First-principles data

crystal	space group	case	method	remark	result
SSeW	P-3m1	V_S defect	r2SCAN+rVV10 with HSE06 band edges	-	unpaired-spin count for q = 0 0.00; unpaired-spin count for q = -1 1
Ag₂Ga₂Se₃Te	C2	V_Te defect	r2SCAN+rVV10 with HSE06 band edges	-	unpaired-spin count for q = +2 0.00; unpaired-spin count for q = 0 0.00; unpaired-spin count for q = -1 1; unpaired-spin count for q = -2 0.00
MgS₂Zn	P-4m2	F_S defect	r2SCAN with HSE06 band edges	-	unpaired-spin count for q = +1 0.00; unpaired-spin count for q = 0 1; unpaired-spin count for q = -1 0.00
Mg₄Nb₂O₉	P-3c1	Nb_Mg defect, 4d site at (1/3, 2/3, 0.31)	r2SCAN with HSE06 band edges	-	unpaired-spin count for q = +3 0.00; unpaired-spin count for q = +2 1; unpaired-spin count for q = +1 0.00; unpaired-spin count for q = 0 1; unpaired-spin count for q = -1 0.00; unpaired-spin count for q = -2 1
Lu₂O₆W	P2₁2₁2₁	C_O defect, 4a site at (0.18, 0.64, 0.82)	r2SCAN with HSE06 band edges	further charges may be stable	unpaired-spin count for q = +4 0.00; unpaired-spin count for q = +1 1; unpaired-spin count for q = -2 0.00
scheelite-type IO₄Rb	-	Sr_Rb defect	r2SCAN with HSE06 band edges	further charges may be stable	unpaired-spin count for q = +1 0.00; unpaired-spin count for q = 0 1
trigonal O₂SY₂	-	V_S defect	r2SCAN with HSE06 band edges	further charges may be stable	unpaired-spin count for q = +2 0.00; unpaired-spin count for q = +1 1; unpaired-spin count for q = 0 0.00
C₃Sc₄	I-43d	Scᵢ defect	r2SCAN with HSE06 band edges	further charges may be stable	unpaired-spin count for q = +3 0.00; unpaired-spin count for q = +2 1; unpaired-spin count for q = +1 0.00; unpaired-spin count for q = 0 1